Calculated properties

formula & space group & theory & volume of the conventional unit cell (hexagonal axes) [Å³] & number of atoms in the cell \\
\hline
rhombohedral Al$_3$GaO$_6$ & No. 155 & PBEsol & 532.0 & 60 \\